Compound, Symmetry, Method, Result
AsIrS4, "C2/m, monoclinic", r²SCAN+rVV10, E_exf per unit area 20.4 meV/Å^2; exfoliation energy per atom 71 meV/atom; monolayer ionization energy 6.17 eV
BrNpO2, "P21/m, monoclinic", r²SCAN+rVV10, E_exf per unit area 14.5 meV/Å^2; exfoliation energy per atom 29 meV/atom; monolayer ionization energy 7.32 eV; electron affinity of the monolayer 6.30 eV